Computed values

| Formula | Symmetry | Case | Theory | Result |
|---|---|---|---|---|
| Ba2SrBi6Ta6O27 | Immm | - | r²SCAN | computed bandgap energy 2.64 eV |
| BaFeSn2F8 | P-1 | - | r²SCAN+U | Sn 5p electron count per atom (filled states) 0.9; normalized first moment of the occupied Sn 5p projected density of states about the VBM -4.27 eV; F 2p electron count per atom (filled states) 5.7; normalized first moment of the occupied F 2p projected density of states about the VBM -4.78 eV |
| CaBr2·4H2O | P-1 | - | r²SCAN+rVV10 | O 2p electron count per atom (filled states) 5.0; normalized first moment of the occupied O 2p projected density of states about the VBM -4.42 eV; H 1s electron count per atom (filled states) 0.4; normalized first moment of the occupied H 1s projected density of states about the VBM -7.12 eV; Br 4p electron count per atom (filled states) 5.7; normalized first moment of the occupied Br 4p projected density of states about the VBM -0.76 eV |
| TiW2Mn | - | slab model of the (110) surface, about 9 Å thick, with Hf for the outermost Ti | LDA | near-Fermi-level density of states (DOS, window half-width ≈ 0.2 eV) 1.071 states/eV per atom; spin polarization near the Fermi level -0.31 %; maximum site-projected spin moment 0.513 μ_B |